First-principles data

Calculations on Lu2CrMn3 (Cmcm, no. 63) with DFT (PBE) yield a volume of the unit cell of 387.6 Å³, a number of formula units Z of 4 and a volume per atom of 16.15 Å³.

Calculations on HfV5W2 (I4/mmm, no. 139) with PET-MAD-S 1.6 (machine-learned potential) yield a volume of the unit cell (Z = 2) of 240.7 Å³ and a volume per atom of 15.05 Å³.

Calculations on Ba2CoTaO6 (I4/mmm, no. 139) with r²SCAN+U yield a volume of the unit cell of 266.4 Å³ and a number of atoms in the cell of 20.

Calculations on Si5Ge3Sn2 (Cm, no. 8) with MACE-MPA-0 (machine-learned potential) yield a volume of the unit cell (20 atoms) of 475.5 Å³.